First-principles data

Crystal, Symmetry, Theory, Result, observed
CsRb3TeSe, I212121, HSE06, ρ_calc 3.318 g cm⁻³; average nearest-neighbor distance 3.592 Å; a 8.432 Å; cell length b 8.431 Å; cell length c 16.78 Å; average nearest-neighbor distance around Te (CN = 8) 3.710 Å, -
palladium phosphide PdP2, "Pa-3, no. 205", r²SCAN, ρ_calc 5.91 g cm⁻³; energy above the convex hull of competing phases 59 meV atom⁻¹; cohesive energy per atom 4.06 eV atom⁻¹, PdP2 (C2/c): density 5.638 g/cm³ (x-ray)
TiMo3N4, Pm-3m, r²SCAN, ρ_calc 8.07 g cm⁻³, -
W-Pt compound W5Pt, "Cmmm, no. 65", GGA-PBEsol, ρ_calc 19.76 g cm⁻³; average nearest-neighbor distance 2.705 Å; a 4.322 Å; cell length b 12.99 Å; cell length c 3.337 Å; average W-site bond length (first coordination sphere) 2.890 Å, -
Y5Ag2In, I4/mcm, r²SCAN, ρ_calc 5.90 g cm⁻³, -
lead neodymium sulfide PbNd2S4, "I-42d, no. 122", HSE06, ρ_calc 6.36 g cm⁻³; energy above the convex hull of competing phases 29 meV atom⁻¹, -
zirconium oxide ZrO2, "P42/nmc, no. 137", r²SCAN, ρ_calc 6.03 g cm⁻³; energy above the convex hull of competing phases 27 meV atom⁻¹; cohesive energy per atom 7.51 eV atom⁻¹, "density 6.1 g/cm³ (tetragonal, high-temperature form); ZrO2 (phase not stated): cohesive energy 7.6 eV per atom"
Y-Ru compound Y3Ru, "Pnma, no. 62", r²SCAN, ρ_calc 5.68 g cm⁻³; energy above the convex hull of competing phases -11 meV atom⁻¹; cohesive energy per atom 4.96 eV atom⁻¹; electronic density of states at the Fermi level N(EF) 0.66 per eV per atom, -